{"formula": "La-Y-Ag compound La2YAg6", "sg": "#191", "xc": "r²SCAN", "ρλ figure of merit along the worst transport axis [×10⁻¹⁶ Ω m²]": 17.3}
{"formula": "Co-Ni-Zn compound CoNi2Zn3", "sg": "#65", "xc": "r²SCAN", "ρλ figure of merit along the worst transport axis [×10⁻¹⁶ Ω m²]": 15.8, "degree of transport spin polarisation [%]": 62}
{"formula": "Mg2AgBi", "sg": "P4/mmm", "xc": "r²SCAN", "ρλ figure of merit along the worst transport axis [×10⁻¹⁶ Ω m²]": 17.0}
{"formula": "Sr3Al2Ge4", "sg": "C2/m", "xc": "r²SCAN", "ρλ figure of merit along the worst transport axis [×10⁻¹⁶ Ω m²]": 58.6}
{"formula": "Zr-Tl compound ZrTl", "sg": "#123", "xc": "r²SCAN", "ρλ figure of merit along the worst transport axis [×10⁻¹⁶ Ω m²]": 19.0}
{"formula": "Ti-Au compound TiAu4", "sg": "#71", "xc": "r²SCAN", "ρλ figure of merit along the worst transport axis [×10⁻¹⁶ Ω m²]": 21.3, "degree of transport spin polarisation [%]": -20}
{"formula": "NiSeTe", "sg": "#8", "xc": "r2SCAN+rVV10", "ρλ figure of merit along the worst transport axis [×10⁻¹⁶ Ω m²]": 41.4}
{"formula": "Ba-Y-Zn compound BaY5Zn6", "sg": "#65", "xc": "r²SCAN", "ρλ figure of merit along the worst transport axis [×10⁻¹⁶ Ω m²]": 25.7}
{"formula": "Zr-Bi compound ZrBi", "sg": "#129", "xc": "r2SCAN+rVV10", "ρλ figure of merit along the worst transport axis [×10⁻¹⁶ Ω m²]": 39.0}
{"formula": "Ti-Ni-Cu compound Ti8NiCu3", "sg": "#123", "xc": "r²SCAN", "ρλ figure of merit along the worst transport axis [×10⁻¹⁶ Ω m²]": 34.2}
{"formula": "VRh3In2", "sg": "P4/mmm", "xc": "r²SCAN", "ρλ figure of merit along the worst transport axis [×10⁻¹⁶ Ω m²]": 28.1}
{"formula": "ordered TiGa1.5Al0.5", "sg": "#65", "xc": "r²SCAN", "ρλ figure of merit along the worst transport axis [×10⁻¹⁶ Ω m²]": 24.7}
{"formula": "TiNiAs (titanium nickel arsenide)", "sg": "#189", "xc": "r²SCAN", "ρλ figure of merit along the worst transport axis [×10⁻¹⁶ Ω m²]": 236}
{"formula": "AsCoIrO6", "sg": "#163", "xc": "r2SCAN+U", "ρλ figure of merit along the worst transport axis [×10⁻¹⁶ Ω m²]": 368, "degree of transport spin polarisation [%]": 100}
{"formula": "Ca3Mg2Sb4 (calcium magnesium antimonide)", "sg": "#12", "xc": "r2SCAN+rVV10", "ρλ figure of merit along the worst transport axis [×10⁻¹⁶ Ω m²]": 305}
{"formula": "YMnAl5", "sg": "P4/mmm", "xc": "r²SCAN", "ρλ figure of merit along the worst transport axis [×10⁻¹⁶ Ω m²]": 21.2}
{"formula": "La-Pd-Au-Sn compound La2PdAu3Sn4", "sg": "#115", "xc": "r²SCAN", "ρλ figure of merit along the worst transport axis [×10⁻¹⁶ Ω m²]": 30.4}
{"formula": "Cu-Al compound CuAl3", "sg": "#86", "xc": "r²SCAN", "ρλ figure of merit along the worst transport axis [×10⁻¹⁶ Ω m²]": 15.0}
{"formula": "Ru-Cu-Ga compound RuCuGa2", "sg": "#67", "xc": "r²SCAN", "ρλ figure of merit along the worst transport axis [×10⁻¹⁶ Ω m²]": 30.3}
{"formula": "SnSb3 (tin antimonide)", "sg": "#25", "xc": "r2SCAN+rVV10", "ρλ figure of merit along the worst transport axis [×10⁻¹⁶ Ω m²]": 19.3}
{"formula": "ordered Zr0.5Ti1.5Se3", "sg": "#148", "xc": "r²SCAN", "ρλ figure of merit along the worst transport axis [×10⁻¹⁶ Ω m²]": 71.0}
{"formula": "Zr-Nb-Al compound Zr2NbAl", "sg": "#123", "xc": "r²SCAN", "ρλ figure of merit along the worst transport axis [×10⁻¹⁶ Ω m²]": 22.1}
{"formula": "BaYPd8B2 (barium yttrium palladium boride)", "sg": "#191", "xc": "r²SCAN", "ρλ figure of merit along the worst transport axis [×10⁻¹⁶ Ω m²]": 34.2}
{"formula": "Ca-Mg-Al compound Ca3MgAl8", "sg": "#160", "xc": "r²SCAN", "ρλ figure of merit along the worst transport axis [×10⁻¹⁶ Ω m²]": 13.0}
{"formula": "Mg3Ag2Ga", "sg": "P4/mmm", "xc": "r²SCAN", "ρλ figure of merit along the worst transport axis [×10⁻¹⁶ Ω m²]": 11.6}
{"formula": "RbRhAs", "sg": "P4/nmm", "xc": "r2SCAN+rVV10", "ρλ figure of merit along the worst transport axis [×10⁻¹⁶ Ω m²]": 164}
{"formula": "Ni5Si (nickel silicide)", "sg": "#38", "xc": "r²SCAN", "ρλ figure of merit along the worst transport axis [×10⁻¹⁶ Ω m²]": 14.2, "degree of transport spin polarisation [%]": 27}
{"formula": "W-Mn-Pd compound WMn3Pd12", "sg": "#123", "xc": "r²SCAN", "ρλ figure of merit along the worst transport axis [×10⁻¹⁶ Ω m²]": 26.9, "degree of transport spin polarisation [%]": -13}
{"formula": "GdRu2B2 (gadolinium ruthenium boride)", "sg": "#70", "xc": "r²SCAN", "ρλ figure of merit along the worst transport axis [×10⁻¹⁶ Ω m²]": 48.3, "degree of transport spin polarisation [%]": -8}
{"formula": "Ca3Pd4Sn2P2", "sg": "P-3m1", "xc": "r²SCAN", "ρλ figure of merit along the worst transport axis [×10⁻¹⁶ Ω m²]": 410}
{"formula": "Sc-Rh-Ga compound Sc3Rh2Ga", "sg": "#123", "xc": "r²SCAN", "ρλ figure of merit along the worst transport axis [×10⁻¹⁶ Ω m²]": 19.6}
{"formula": "Np2Ir3Zn", "sg": "R-3m", "xc": "r²SCAN", "ρλ figure of merit along the worst transport axis [×10⁻¹⁶ Ω m²]": 17.8, "degree of transport spin polarisation [%]": -3}